Calculated properties

Task: estimate the PET-OMat-S+D3(BJ) (machine-learned potential) result for a freestanding sheet of Ga₂Te₅ [No. 36] (2-layer-thick film).
Answer: cleavage energy 0.37 J/m²

Q: What does r2SCAN give for the (110) MoN₆Zr₃ surface [No. 36]?
A: The surface energy is 0.98 J/m².

Q: What does HSE06 give for AgB₂HfO₆ [No. 15]?
A: The sizes of the largest moments within atomic spheres (Ag) is 0.49 μB.

Task: estimate the r2SCAN shifted to the HSE06 gap result for Ba₂CuP₃Zn₂ [No. 194].
Answer: refractive index at 589 nm (across c) 4.03 and refractive index at 589 nm (along c) 3.83

Task: estimate the r2SCAN result for FNiSb [No. 31].
Answer: field gradient Vzz (Ni) -2.79 ×10²¹ V/m², field gradient's asymmetry (Ni) 0.85, quadrupole coupling size (Ni) 10.9 MHz, highest NQR line (Ni) 6.09 MHz, field gradient Vzz (Sb) -33.0 ×10²¹ V/m² and field gradient's asymmetry (Sb) 0.42

Task: estimate the HSE06 with spin–orbit coupling result for conduction electrons in AlLa₃S₆ [No. 36].
Answer: Seebeck coefficient at 900 K (doping 1e+18 per cm³) -661 μV/K, Seebeck coefficient at 900 K (doping 1e+19 per cm³) -462 μV/K, Seebeck coefficient at 900 K (doping 1e+20 per cm³) -267 μV/K and Seebeck coefficient at 900 K (doping 1e+21 per cm³) -91 μV/K

Q: What does r2SCAN+U give for Cr₂O₆ScV [No. 146]?
A: The rms displacement along one axis at 298 K (Sc) is 0.062 Å, the rms displacement along one axis at 298 K (Cr) is 0.054 Å, the rms displacement along one axis at 298 K (V) is 0.057 Å and the rms displacement along one axis at 298 K (O) is 0.067 Å.

Task: estimate the r2SCAN+rVV10 result for monoclinic GaS₂Tl.
Answer: theoretical least direct gap 2.00 eV and theoretical band gap with spin-orbit coupling 1.66 eV
In the lab, it shows a smallest direct gap of 2.62 eV (monoclinic, single crystal, low temperature, exciton peak plus estimated exciton binding energy, exciton absorption) and a band gap of 2.45 eV (direct).

Task: estimate the r2SCAN result for AlCu [No. 129].
Answer: formation energy -0.14 eV per atom
In the lab, AlCu (C2/m) shows a formation enthalpy of -9.5 kcal/mol (298 K).

Task: estimate the r2SCAN+rVV10 result for orthorhombic Zn₂SnO₄(010) [spinel (110)] with a cubic AcH₂(110) overlayer (remark: this method failed a lab check: work of separation).
Answer: work of separation 3.23 J/m²

Task: estimate the PBEsol result for FePSb [No. 31].
Answer: density of states within about 0.2 eV of the Fermi level 0.382 states/eV per atom, shear modulus (Hill average) 104.4 GPa, Young's modulus (Hill average) 253.9 GPa, Poisson's ratio (Hill average) 0.216, longitudinal speed of sound in a polycrystal 6.272 km/s and transverse speed of sound in a polycrystal 3.776 km/s

Task: estimate the PBEsol result for In₅Nb₂ [No. 127].
Answer: density of states within about 0.4 eV of the Fermi level 0.438 states/eV per atom, shear modulus (Hill average) 63.15 GPa, Young's modulus (Hill average) 157.4 GPa, elastic constant C11 175.3 GPa, elastic constant C12 64.49 GPa and elastic constant C13 55.64 GPa

Q: What does r2SCAN give for Al₆AuCuY₂ [No. 99]?
A: The mean Bader basin volume (Y) is 16.6 Å³, the mean Bader basin volume (Cu) is 27.0 Å³, the mean Bader basin volume (Au) is 35.7 Å³ and the mean Bader basin volume (Al) is 15.3 Å³.

Task: estimate the HSE06+D3 result for RbAgCdTe2 [Pnma] (temperature: 300).
Answer: lattice thermal conductivity along c at 300 K by the Boltzmann equation in HSE06 0.66 W/(m K)

Task: estimate the rVV10 result for Br₄Xe [No. 87] (pressurized to 4 GPa).
Answer: bulk modulus 37 GPa

Q: What does PBEsol give for the (100) OsSi₃Th surface [No. 107] (t_film = 10.5 Å)?
A: The work function is 4.16 eV.

Q: What does HSE06 give for Cl₆KTa [No. 15]?
A: The theoretical least direct gap is 3.89 eV, the theoretical band gap with spin-orbit coupling is 3.79 eV and the theoretical least direct gap with spin-orbit coupling is 3.83 eV.

Q: What does DD-RSH-CAM give for a hydrogen interstitial defect in LaO₉Ta₃ [No. 62]?
A: The transition level above valence band (+1/-1) is 4.34 eV and the transition level below conduction band (+1/-1) is 0.94 eV.

Task: estimate the r2SCAN+rVV10 result for bixbyite-type Bi₂O₃.
Answer: density 9.11 g/cm³ and cohesive energy 3.95 eV/atom
Measurements on Bi2O3 (P21/c) find a cohesive energy of 3.61 eV per atom (heats of formation). Measurements on Bi2O3 (α (bismite), P21/c) find a density of 9.371 g/cm³ (298 K, X-ray density).

Q: What does r2SCANh give for Bi₂O₇Ti₂ [No. 9]?
A: The static dielectric constant is 95.8.
Experimentally, Bi2O7Ti2 (Fd-3m) has a static permittivity of 104.

Q: What does r2SCAN give for O₆PtSr₂Y [No. 14]?
A: The site moments (Pt) is 0.34 μB.

Q: What does r2SCAN+rVV10 give for β-W(110) with a tetragonal TaO₂(100) overlayer?
A: The work of separation is 2.85 J/m² and the shortest distance across is 2.00 Å.

Task: estimate the r2SCAN result for MnSiZr [No. 62].
Answer: volume 15.8 Å³ per atom

Q: What does r2SCAN with HSE06 band edges give for carbon substituting for oxygen in moganite (O₂Si) (at (0.21, 0.43, 0.69), Wyckoff 8f, defect E_form minimized over allowed chemical potentials) (remark: further charges may be stable)?
A: The formation energy with Fermi level at valence band top (charge -2) is 14.33 eV.

Task: estimate the r2SCAN result for Y2Pt6Al [C2/m].
Answer: elastic constant (C11) 289 GPa, elastic constant (C12) 122 GPa, elastic constant (C13) 112 GPa, elastic constant (C22) 291 GPa, elastic constant (C23) 126 GPa and elastic constant (C33) 231 GPa

Task: estimate the r2SCAN result for Cu₂PdZr [No. 63].
Answer: electrons per atom (filled shells, Zr 4d) 3.2, band centre from the Fermi level (filled shells, Zr 4d) -2.93 eV, electrons per atom (filled shells, Pd 4d) 9.3, band centre from the Fermi level (filled shells, Pd 4d) -3.81 eV, electrons per atom (filled shells, Cu 3d) 9.7 and band centre from the Fermi level (filled shells, Cu 3d) -3.45 eV

Task: estimate the HSE06+D3(BJ) result for a neutral tellurium vacancy (site 1 of 3) in ordered GaTe₀.₃₇₅Se₀.₅S₀.₁₂₅ [No. 6] (simulation box of 32 atoms).
Answer: theoretical widest gap near the Fermi level 0.789 eV and theoretical gap between filled and empty levels 0.789 eV

Task: estimate the r2SCAN result for Cu2ZnSiTe2Se2 [C2] (remark: signs depend on the cell's orientation).
Answer: piezoelectric strain coefficient (d34) 1.2 pC/N and piezoelectric strain coefficient (d36) 0.8 pC/N

Q: What does r2SCAN+rVV10 give for Rb3P11 [Pbcn]?
A: The mean Bader basin volume (Rb) is 30.0 Å³ and the mean Bader basin volume (P) is 28.0 Å³.

Task: estimate the LDA result for Li substituting for Zn in Mg2ZnO3 [P42/mmc] (1 in 4).
Answer: net spin moment of the cell 0.999 μB and largest spin moment on one atom 0.133 μB

Q: What does sX-LDA give for GaGeY [No. 194]?
A: The density of states within about 0.2 eV of the Fermi level is 0.226 states/eV per atom.

Q: What does r2SCAN+rVV10 give for Cl₂PaTe₂ [No. 12]?
A: The states at the Fermi level is 0.41 per eV per atom.